Q: What does HSE06 give for LiZr$_2$Te$_3$ (space group R3m, #160)?
A: The volume of the unit cell (hexagonal axes) is 435.4 Å³ and the number of formula units Z is 3.